At the GGA-PBEsol level, MnSb4 in C2/m, #12 shows a cell volume V of 258.3 Å³ and a number of formula units Z of 2. At the r2SCAN+rVV10 level, ordered HgSi0.25Ge0.75Te in P3m1, #156 shows a cell volume V of 322.0 Å³, a number of atoms in the cell of 12 and a volume per atom of 26.83 Å³. According to rev-vdW-DF2, Lu2S3 in Pnma, #62 has a cell volume V of 401.0 Å³ and a number of formula units Z of 4. At the r2SCAN+rVV10 level, VRuCoSi3 in Pmm2, #25 shows a cell volume V (6 atoms) of 83.41 Å³. At the GFN1-xTB (tight binding) level, B2AsN in Cm, #8 shows a cell volume V (24 atoms) of 222.9 Å³. According to r²SCAN, CaPtAgGe2 in I-4m2, #119 has a cell volume V of 195.2 Å³ and a number of atoms in the cell of 10. According to PET-MAD-S 1.6 (machine-learned potential), LaY3Ni4O10 in Pm, #6 has a cell volume V of 213.3 Å³, a number of formula units Z of 1 and a volume per atom of 11.85 Å³. At the GGA-PBEsol level, KMgH3 in Pm-3m, #221 shows a cell volume V of 62.49 Å³ and a number of atoms in the cell of 5. At the GGA-PBEsol level, Lu4FeMg3 in P4/mmm, #123 shows a cell volume V of 182.7 Å³ and a number of formula units Z of 1. At the PET-OMat-S (machine-learned potential) level, PtPdSi in P4_2/mmc, #131 shows a cell volume V of 94.07 Å³ and a number of formula units Z of 2. According to HSE, ordered HfSn0.5Si0.5O4 in Cmm2, #35 has a cell volume V of 264.9 Å³ and a number of atoms in the cell of 24. At the HSE level, ordered AuGaSe1.5Te0.5 in C2, #5 shows a cell volume V of 415.3 Å³ and a number of atoms in the cell of 16. According to SevenNet-l3i5 (machine-learned potential), CaTcF6 in Fm-3m, #225 has a cell volume V (Z = 4) of 609.2 Å³ and a volume per atom of 19.04 Å³. At the HSE level, Nb7Cu in P4/mmm, #123 shows a cell volume V of 138.0 Å³ and a number of formula units Z of 1. At the r²SCAN level, Na2PbCl4 in I4/mmm shows a cell volume V of 379.3 Å³ and a number of atoms in the cell of 14. At the PBEsol+D3(BJ) level, tetragonal GeP shows a cell volume V of 67.68 Å³, a number of atoms in the cell of 4 and a volume per atom of 16.92 Å³. According to r²SCAN, YRhTiO5 in Pbam, #55 has a cell volume V of 372.2 Å³ and a number of formula units Z of 4. At the r2SCAN+D3(BJ) level, Ni5AlSe2 in I4/mmm, #139 shows a cell volume V (Z = 2) of 226.9 Å³. At the HSE level, CsKS in F-43m, #216 shows a cell volume V (12 atoms) of 483.7 Å³. According to PBE0, Zr5SiN8 in R-3m, #166 has a cell volume V (hexagonal axes, Z = 3) of 529.1 Å³. According to GGA-PBEsol, Cs2PtH4 in P4_2/mnm, #136 has a cell volume V (14 atoms) of 320.9 Å³. At the GGA-PBEsol level, NbIrSi in P-62m, #189 shows a cell volume V (Z = 3) of 132.1 Å³. At the PET-OMat-S (machine-learned potential) level, Hf2ZrMoN2 in Amm2 shows a cell volume V (Z = 2) of 177.5 Å³ and a volume per atom of 14.79 Å³. According to HSE, Cu2ZnSiSe2Te2 in Fmm2, #42 has a cell volume V (32 atoms) of 773.3 Å³. At the r²SCAN level, Cu2NiAg in F-43m, #216 shows a cell volume V of 202.4 Å³ and a number of formula units Z of 4. At the PET-OMat-S (machine-learned potential) level, W2Pd2AgAu in Imma, #74 shows a cell volume V (24 atoms) of 390.2 Å³. At the MACE-MPA-0 (machine-learned potential) level, Mn2CoAl in F-43m, #216 shows a cell volume V of 187.3 Å³, a number of formula units Z of 4 and a volume per atom of 11.71 Å³. At the MACE-MPA-0 (machine-learned potential) level, Sn2CSiO8 in Cmmm, #65 shows a cell volume V (24 atoms) of 281.6 Å³. According to PET-OMat-S (machine-learned potential), calcite LuBO3 in R-3c has a cell volume V (hexagonal axes, 30 atoms) of 339.7 Å³. At the r²SCAN level, CaHg2ZnS4 in P3m1, #156 shows a cell volume V (8 atoms) of 204.1 Å³. According to r²SCAN, Gd2Si2O7 in C2/m, #12 has a cell volume V of 296.0 Å³, a number of formula units Z of 2 and a volume per atom of 13.46 Å³. At the r²SCAN level, VCoSi in Pnma, #62 shows a cell volume V of 142.9 Å³, a number of atoms in the cell of 12 and a volume per atom of 11.91 Å³.